Computed values

At the LDA level, CdPd [Pnma] shows a volume of the unit cell (8 atoms) of 127.8 Å³ and a volume per atom of 15.98 Å³.
According to PET-OMat-S (machine-learned potential), Au₃Ti [P4/mmm] has a cell volume (4 atoms) of 70.48 Å³ and a volume per atom of 17.62 Å³.
According to HSE06, NbAg₂CuS₃Te [Cc] has a volume of the conventional unit cell of 861.9 Å³ and a number of atoms in the cell of 32.
At the PBEsol level, Pb₅Si₃ [Cm] shows a unit cell volume of 516.4 Å³ and a number of atoms in the cell of 16.
According to PBEsol+D3(BJ), ordered GaTe₀.₅Se₀.₅ [P3̄m1] has a conventional cell volume of 418.2 Å³ and a number of atoms in the cell of 16.
According to r2SCAN, Nb4CrMn2Be6 [R-3m] has a unit-cell volume (hexagonal axes) of 489.5 Å³ and a number of atoms in the cell of 39.
At the r2SCAN+rVV10 level, CsTa24Si6Te24 [P4/m] shows a cell volume V of 1574 Å³, a number of atoms in the cell of 55 and a volume per atom of 28.61 Å³.
According to PBEsol, Ni₆PtCo₂Fe₃ [Pm] has a volume of the conventional unit cell (Z = 1) of 132.3 Å³ and a volume per atom of 11.03 Å³.
At the PBE level, UIrSi3 [I4mm] shows a cell volume of 169.9 Å³ and a number of formula units Z of 2.
At the r2SCAN level, ThYH₆ [Pm3̄] shows a unit cell volume of 76.32 Å³, a number of formula units Z of 1 and a volume per atom of 9.540 Å³.
At the PBEsol level, Y4AlSiNO8 [P21/c] shows a unit-cell volume of 799.0 Å³ and a number of formula units Z of 4.
According to PBEsol, TiMoRu2P2 [P21/m] has a unit cell volume (12 atoms) of 160.3 Å³.
At the r2SCAN level, 15R-ZnS [R3m] shows a unit-cell volume (hexagonal axes) of 587.2 Å³, a number of formula units Z of 15 and a volume per atom of 19.57 Å³.
At the PET-OMAD-S (machine-learned potential) level, TiMgCl₆ [R3̄] shows a cell volume V (hexagonal axes, Z = 3) of 529.7 Å³.
According to PET-OMat-S (machine-learned potential), W2SiP [P4mm] has a cell volume (4 atoms) of 56.44 Å³.
At the PET-OMat-S (machine-learned potential) level, LaFeIrSi2 [C2] shows a cell volume V (Z = 6) of 512.6 Å³ and a volume per atom of 17.09 Å³.
According to r2SCAN, Ni₂Mg₃Y₃ [C2/m] has a volume of the conventional unit cell (Z = 2) of 366.4 Å³.
At the PBEsol level, W₄V₅ [I4/mmm] shows a volume of the unit cell of 254.5 Å³ and a number of formula units Z of 2.
According to r2SCAN, In₄ZnAs₄S [R3m] has a volume of the unit cell (hexagonal axes, 30 atoms) of 807.2 Å³.
At the PBE+D3 level, Na7Co2O6 [C2/c] shows a unit-cell volume of 838.8 Å³ and a number of atoms in the cell of 60.
According to PBE, NbInO₄ [P2/c] has a unit cell volume of 149.6 Å³ and a number of atoms in the cell of 12.
At the r2SCAN level, ReO3 [P6322] shows a volume of the unit cell of 90.36 Å³, a number of formula units Z of 2 and a volume per atom of 11.30 Å³.
According to r2SCAN+U, MnVF8 [C2/m] has a unit-cell volume of 255.4 Å³ and a number of formula units Z of 2.
At the r2SCAN+rVV10 level, InCsCl₄ [Pnma] shows a unit cell volume of 812.4 Å³ and a number of atoms in the cell of 24.